1. calcium iridium silver nitride Ca2IrAgN (P4/mmm): DFT (r2SCAN) unscreened plasma energy of free electrons 4.78 eV, least unscreened plasma energy over polarisations 2.98 eV, lowest plasmon 13.54 eV, plasmonic quality −ε1/ε2 at 633 nm 0.38, sunlight absorbed by an opaque piece 44 %